Simulation summary

Task: estimate the r²SCAN result for the lithium strontium niobium oxide LiSr3NbO6 (space group R-3c).
Answer: hole Fröhlich parameter αh 5.78 and mean LO phonon frequency ωLO 64 meV

Q: What does r2SCAN+rVV10 and r2SCAN give for the barium strontium calcium sulfide Ba2Sr3CaS6 (space group C2/m)?
A: The hole Fröhlich parameter αh is 2.76, the binding energy of the hole polaron is 98 meV, the hole-polaron mass m_pol is 1.7 mₑ and the mean LO phonon frequency ωLO is 34 meV.